First-principles data

Crystal  Space group  Case  Functional  Remark  Result
AuCu3-type PrSn3  -  -  r2SCAN  -  praseodymium electric field gradient (Vzz) 0.00 ×10²¹ V/m²; tin electric field gradient (Vzz) 16.1 ×10²¹ V/m²; Sn quadrupolar asymmetry parameter ηQ 0.00
Ti5Bi4  I4/m  -  r2SCAN  -  Fermi-level DOS projected onto Ti 3d orbitals (per eV per Ti atom) 0.82; Fermi-level DOS projected onto Bi 6s orbitals (per eV per Bi atom) 0.007; Fermi-level DOS projected onto Bi 6p orbitals (per eV per Bi atom) 0.11
C5H4BrCl2CuN  C2/c  -  r2SCAN+rVV10  -  electron density-of-states effective mass 20 m_e; NC (300 K) 2.2e+21 per cm³; energy separation to the next conduction band of the same spin 0.00 eV; hole density-of-states effective mass 17 m_e; Nv at 300 K 1.8e+21 per cm³; separation of the two highest valence bands in the VBM spin channel 0.10 eV
trigonal Ba3SrNb2O9  #164  -  r2SCAN  -  calculated E_gap 3.46 eV
cubic AgCuZnAl  #216  -  HSE06  -  calculated E_gap 0.00 eV
Pb4ZnS2Te3  R3m  -  PET-MAD-S 1.6 (machine-learned potential)  -  formation energy from the elements -0.42 eV/atom
orthorhombic MoRu3RhAl3  #38  -  PBEsol  -  DOS near EF (about ±0.2 eV) 0.269 states/eV per atom; arithmetic mean of the Voigt and Reuss shear moduli 120.3 GPa; aggregate Young's modulus Y (VRH) 309.7 GPa; Poisson's ratio from the Hill-averaged bulk and shear moduli 0.287; longitudinal sound velocity vl (polycrystalline) 6.705 km/s; polycrystalline shear wave velocity 3.667 km/s
hexagonal ScO  #194  -  r2SCAN  -  unscreened Drude plasma energy 4.47 eV; lowest principal unscreened plasma frequency 2.94 eV; first (lowest) plasmon energy 2.99 eV; interband transition threshold 3.34 eV; width of the transparency window above the plasmon 0.35 eV; solar absorptivity of the opaque material 47 %
tetragonal SrMgPt2In  #119  -  r2SCAN  -  Mg NQCC (absolute value) 1.61 MHz; maximum magnesium nuclear quadrupole resonance (NQR) frequency 0.482 MHz; indium electric field gradient (Vzz) 1.75 ×10²¹ V/m²; In quadrupolar asymmetry parameter ηQ 0.00; In NQCC (absolute value) 32.7 MHz; maximum indium nuclear quadrupole resonance (NQR) frequency 5.44 MHz
ScZr2Ga9  P4/mmm  -  r2SCAN  metallic, and in good metals electrons carry most of the heat  B/G ratio 2.67; vl 4.58 km/s; S-wave velocity VS 2.29 km/s; vm 2.57 km/s; ΘD 297 K; glass limit of κ_lat 0.77 W m⁻¹ K⁻¹
monoclinic TaCl4  #12  -  r2SCAN+rVV10  without LO-TO splitting  ω_max(Γ) 378 cm-1
NiPt6Cu5  P2/m  -  r2SCAN  -  average QTAIM charge of Ni 0.50 e; average QTAIM charge of Pt -0.42 e; average QTAIM charge of Cu 0.40 e
monoclinic ordered ThTa0.5Nb0.5N3  #14  -  r2SCAN  -  electron density-of-states effective mass 0.40 m_e; NC (300 K) 6.4e+18 per cm³; energy separation between the two lowest conduction bands 0.10 eV; effective mass (holes) 0.45 m_e; hole density-of-states effective mass 0.67 m_e; Nv at 300 K 1.4e+19 per cm³
CaMgBi2  I4/mmm  -  r2SCAN+rVV10  -  formation energy from the elements -0.64 eV/atom
tetragonal Fe2NiCuN  #123  -  r2SCAN  -  reflectance at 450 nm 41 %; reflectance at 550 nm 46 %; reflectance at 633 nm 44 %; reflectance at 650 nm 44 %
orthorhombic Ca2ZnO3  #36  substitutional Li on the Zn site  r2SCAN with HSE06 band edges  -  ZPL (e⁻ capture at q = 0) 2.83 eV; relaxation energy for electron capture in charge state 0 1.07 eV; mean phonon energy Eph for capture of an electron by the 0 charge state 55 meV; lower bound to the Huang-Rhys S factor for electron capture at a centre in charge state 0 19.6; classical activation energy for non-radiative electron capture by a centre of charge 0 0.73 eV; photoluminescence peak energy for radiative recombination of a conduction-band electron with the defect in charge state 0 1.76 eV
cubic ordered CaIn0.5Al0.5  #225  -  r2SCAN  -  reflectance at 450 nm 61 %; reflectance at 550 nm 53 %; reflectance at 633 nm 62 %; reflectance at 650 nm 62 %
monoclinic SrInF5  #15  (11-2) facet, F-terminated, with F and F beneath  r2SCAN  -  calculated forbidden gap width at the crystal surface 5.39 eV
hexagonal Zr4Al3C6  #194  -  r2SCAN  -  formation energy from the elements -0.74 eV/atom
hexagonal Cs3B6H12Se4Br  #186  -  r2SCAN  -  largest linear electro-optic coefficient 0.80 pm/V; (n³r)_max 4.32 pm/V; maximum electro-optic figure of merit n³r/ε (ε along the field) 0.81 pm/V
orthorhombic WAlO4  #65  substitutional Zr on the W site, 1 out of 4  r2SCAN  doubtful: the cells may differ in a second way, such as a distortion that only some of them made, so their differences needn't come from the stated change  DOS near EF (about ±0.4 eV) 0.004 states/eV per atom
tetragonal BaTa2Nb2O6  #123  -  r2SCAN  -  N(EF) 0.18 per eV per atom
trigonal Ni2Ga2Sn  #164  -  CHGNet 0.3.0 (machine-learned potential)  -  lowest Γ-point phonon frequency excluding acoustic modes (imaginary reported as negative) -48.68 cm-1
MgRhPt2B  P4/mmm  -  r2SCAN  -  minimum Rh–B interatomic distance 2.05 angstrom; minimum Pt–B interatomic distance 2.08 angstrom; minimum Mg–Pt interatomic distance 2.92 angstrom
tetragonal Sr5AuIn4  #123  -  r2SCAN  -  DOS at EF with SOC 0.55 per eV per atom
cubic Nb3W5  #229  (110) facet  RPBE  -  H adsorption energy (RPBE) -0.82 eV; ΔE_ads(OH) at the RPBE level -1.333 eV; relative adsorption energy Ead(H) − Ead(OH) at the RPBE level 0.51 eV
monoclinic Ac2YTl3Te6  #12  (010) in-plane biaxial strain of -1%  TM  -  calculated E_gap 1.06 eV
VMn2Al3  P4mm  -  r2SCAN  -  Re εr at 633 nm wavelength 4.4; imaginary part of the dielectric constant at a wavelength of 633 nm 19
FrK2Yb(PO4)2  P-3m1  -  r2SCAN  -  size of the spin moment per ytterbium atom with spin-orbit interaction included 0.85 Bohr magnetons; net μ_spin (SOC) 0.92 μB per formula unit
tetragonal Sc4IrPd3  #123  -  r2SCAN  -  worst-axis ρ0λ 11.7 ×10⁻¹⁶ Ω m²; spin polarization of the current 4 %
rhombohedral KNdSe2  #166  -  r2SCAN  -  maximum local spin moment 3.039 Bohr magnetons
tetragonal Sc2AsO2  #139  -  r2SCAN  -  CIELAB lightness L* 59; a* coordinate in CIELAB color space 46; CIELAB yellow-blue coordinate b* 10; CIELAB chroma 47